Simulation summary

Y2PbS [I41/amd] by r²SCAN → calculated band-gap energy 0.0 eV